At the DFT (r2SCAN) level, hexagonal LiAcSi (P6₃/mmc) shows a unit cell volume (6 atoms) of 154.5 Å³ and a volume per atom of 25.75 Å³. At the Hartree-Fock level, monoclinic SrSe₂ (C2/c) shows a cell volume V (12 atoms) of 396.8 Å³.